Simulation summary

PaGaSe4 (space group C2/m) | DFT (r2SCAN) | unit cell volume 734.9 Å³ | number of formula units Z 4